Calculated properties

| crystal | space group | method | result |
|---|---|---|---|
| Rh<sub>3</sub>Te<sub>8</sub> | R-3, rhombohedral | r2SCAN+rVV10 | unit cell volume (hexagonal axes) 808.5 Å³; number of atoms in the cell 33 |
| Ti3MoAl2N2 | P3m1 | MACE-MPA-0 (machine-learned potential) | unit cell volume 104.9 Å³; number of atoms in the cell 8; volume per atom 13.11 Å³ |
| Co<sub>7</sub>TaO<sub>12</sub> | P1, triclinic | r2SCAN+U | unit cell volume 196.0 Å³; number of atoms in the cell 20 |
| cubic antiperovskite Mg<sub>3</sub>NSb | - | DFT (LDA) | unit cell volume 78.81 Å³; number of atoms in the cell 5 |
| Br<sub>3</sub>F | Cmc2<sub>1</sub>, orthorhombic | rev-vdW-DF2 | unit cell volume (Z = 4) 434.0 Å³ |
| Ir<sub>3</sub>PdNi<sub>4</sub> | Pmm2, orthorhombic | DFT (PBEsol) | unit cell volume (8 atoms) 99.41 Å³ |
| Hg<sub>2</sub>Zn<sub>8</sub>S<sub>2</sub>Te<sub>5</sub>Se<sub>3</sub> | C2, monoclinic | optPBE-vdW | unit cell volume 1096 Å³; number of formula units Z 2 |
| TaPt<sub>5</sub> | C2/m, monoclinic | hybrid DFT (HSE06) | unit cell volume (12 atoms) 184.7 Å³; volume per atom 15.39 Å³ |
| Ga<sub>4</sub>Te<sub>2</sub>SeS | Pm, monoclinic | DFT (LDA) | unit cell volume (8 atoms) 204.6 Å³ |
| KLa<sub>3</sub>Hf<sub>4</sub>Sb<sub>2</sub>Te<sub>2</sub>O<sub>24</sub> | P-3, trigonal | DFT (r2SCAN) | unit cell volume 534.6 Å³; number of formula units Z 1; volume per atom 14.85 Å³ |
| Sn<sub>4</sub>S<sub>5</sub> | I4/m, tetragonal | optB88-vdW | unit cell volume 450.2 Å³; number of formula units Z 2 |
| PaN<sub>2</sub> | C2/m, monoclinic | DFT (r2SCAN) | unit cell volume (12 atoms) 158.6 Å³ |
| In2Ga2SbN5 | R3m | PET-OMat-S (machine-learned potential) | unit cell volume (hexagonal axes, 30 atoms) 444.8 Å³ |
| TiMo<sub>3</sub>CN<sub>3</sub> | P3m1, trigonal | DFT (r2SCAN) | unit cell volume 79.96 Å³; number of formula units Z 1; volume per atom 9.995 Å³ |
| LaPdSn | P-6m2, hexagonal | r2SCAN+SOC | unit cell volume (Z = 1) 75.75 Å³ |
| LiSrTlSn | R3m, rhombohedral | DFT (r2SCAN) | unit cell volume (hexagonal axes) 342.6 Å³; number of atoms in the cell 12; volume per atom 28.55 Å³ |